Simulation summary

iron technetium oxide FeTcO3 [#2]; r2SCAN+U (remark: the magnetic order is undecided); magnetic moment 0.00 μB per formula unit
titanium mercury nitride Ti10Hg7N6 [#160]; DFT-PBEsol; net magnetic moment 0.00 μB per formula unit
intermetallic YMgGa [#189]; r2SCAN+rVV10; magnetic moment 0.00 μB/formula unit
barium niobium oxide BaNb2O6 [#12]; DFT-r2SCAN; M_tot 0.00 μB per formula unit